With r2SCAN, we obtain for Na2 O3 Te1 (Cmc21) a unit cell volume of 403.7 Å³ and a number of formula units Z of 4. With PET-OMat-S+D3(BJ) (machine-learned potential), we obtain for CdHgSb4S8 (C2/m) a unit cell volume of 664.8 Å³ and a number of formula units Z of 2. Calculations on Ta3Si5Ge (C2) with LDA yield a unit cell volume of 257.7 Å³ and a number of atoms in the cell of 18. With PBEsol, we obtain for Cd1 Ge1 Li2 Te4 (I-42m) a unit cell volume of 483.2 Å³ and a number of atoms in the cell of 16. With HSE06, we obtain for Cl1 Gd1 Te1 (P4/nmm) a unit cell volume of 155.6 Å³ and a number of formula units Z of 2. Calculations on Se3 Sn1 (C2/m) with r²SCAN+rVV10 yield a unit cell volume (16 atoms) of 429.0 Å³. With r2SCAN, we obtain for Cu2 Nd1 Si2 (I4/mmm) a unit cell volume of 163.7 Å³ and a number of formula units Z of 2. Calculations on Mg2 Se1 Te3 Zn2 (Pmm2) with PBE yield a unit cell volume of 241.5 Å³, a number of formula units Z of 1 and a volume per atom of 30.19 Å³. With SG4, we obtain for CuTi2Sb3 (P-4m2) a unit cell volume of 114.3 Å³ and a number of formula units Z of 1. With PBE+U, we obtain for LiEu2Sn7 (P-4m2) a unit cell volume (10 atoms) of 301.9 Å³. Calculations on B3 Na1 O5 (P21) with r2SCAN yield a unit cell volume of 173.0 Å³ and a number of formula units Z of 2. With HSEsol, we obtain for Ag1 I5 Li4 (I4/m) a unit cell volume (Z = 2) of 526.2 Å³ and a volume per atom of 26.31 Å³. Calculations on Li1 O3 Ta1 (P4/mbm) with PBE yield a unit cell volume of 116.2 Å³ and a number of atoms in the cell of 10. Calculations on isoferroplatinum (FePt3) with PET-OMat (a learned potential that was trained on PBE), at its own relaxed structure and not DFT's yield a unit cell volume of 59.64 Å³ and a number of atoms in the cell of 4. Calculations on O2 Rb1 Rh1 (R-3m) with LAK yield a unit cell volume (hexagonal axes) of 169.7 Å³ and a number of atoms in the cell of 12. With MACE-MPA-0 (machine-learned potential), we obtain for Ga6 Hf1 Mg1 (P4/mmm) a unit cell volume (8 atoms) of 141.0 Å³. With MACE-MPA-0 (machine-learned potential), we obtain for MgHg2Te3 (Cmc21) a unit cell volume of 869.9 Å³ and a number of atoms in the cell of 24. Calculations on YMo6Se4S4 (P1) with r2SCAN yield a unit cell volume of 297.1 Å³ and a number of atoms in the cell of 15. With PBEsol, we obtain for Mo24Si7P (Im-3) a unit cell volume of 916.5 Å³ and a number of formula units Z of 2. Calculations on Ga4 La1 Ni1 Rh2 (R-3m) with PET-OMat-S (machine-learned potential) yield a unit cell volume (hexagonal axes) of 414.9 Å³ and a number of atoms in the cell of 24. With PBEsol, we obtain for ordered FeP0.25Sb0.625As0.125 (Cm) (remark: doubtful) a unit cell volume (32 atoms) of 468.2 Å³. Calculations on Cs2CrCl4 (I41md) with PBE yield a unit cell volume of 982.2 Å³ and a number of formula units Z of 4. Calculations on Ni3 Y2 Zn1 (R-3m) with HSE06 yield a unit cell volume (hexagonal axes, Z = 3) of 291.3 Å³. With PBEsol, we obtain for Al5 Cu1 Ni1 Pt2 (P3m1) a unit cell volume of 145.0 Å³ and a number of atoms in the cell of 9. With vdW-DF2, we obtain for Ag2 In1 La1 O2 Se2 (P4mm) a unit cell volume (8 atoms) of 175.5 Å³. With PBEsol, we obtain for Ag2 Cu1 Sn2 (I4mm) a unit cell volume (10 atoms) of 191.4 Å³ and a volume per atom of 19.14 Å³. Calculations on In1 La2 Zn5 (Cmcm) with r2SCAN yield a unit cell volume (Z = 4) of 694.7 Å³. With r2SCAN, we obtain for Mn2CoAl (F-43m) a unit cell volume (Z = 4) of 198.9 Å³ and a volume per atom of 12.43 Å³. With PBE, we obtain for Ca5Pt9B2 (R-3m) a unit cell volume (hexagonal axes, 48 atoms) of 853.9 Å³. With PBEsol, we obtain for Cl6 Cr2 In1 (P-31m) a unit cell volume of 228.8 Å³ and a number of formula units Z of 1. With r2SCAN, we obtain for InB7P6As2 (P3m1) a unit cell volume (Z = 1) of 220.7 Å³. With r2SCAN, we obtain for As2 Ca2 P3 Pd6 (I4/mmm) a unit cell volume of 445.4 Å³ and a number of atoms in the cell of 26.